Calculated properties

compound & space group & case & functional & remark & result \\
\hline
Hf2Au2In & P42/mnm & - & r²SCAN & - & main component Vzz of the EFG tensor at In 3.77 ×10²¹ V/m²; (Vxx − Vyy)/Vzz at the In site 0.00; magnitude of e²qQ/h at the In site 70.4 MHz; highest ν_NQR(In) 11.7 MHz \\
(110)-oriented cubic GaZnScCa surface & F-43m & film thickness 7.3 Å & PBEsol & - & surface energy per unit area 1.00 J m⁻² \\
SrPTe3 & P21/c & Sr vacancy, in the growth that favours it most & r²SCAN+rVV10 with HSE06 band edges & further charges may be stable & ΔHf (EF = E_VBM + Eg/2) 1.25 eV \\
B4 MgSe & - & n-type carriers & HSE06 + spin-orbit coupling & - & thermopower at 600 K for a doping level of 1e+18 cm⁻³ -383 μV K⁻¹; thermopower at 600 K for a doping level of 1e+19 cm⁻³ -195 μV K⁻¹; thermopower at 600 K for a doping level of 1e+20 cm⁻³ -61 μV K⁻¹ \\